First-principles data

Within DFT (r2SCAN), diaspore (aluminum oxide hydroxide) is found to have a volume of the unit cell (16 atoms) of 117.8 Å³.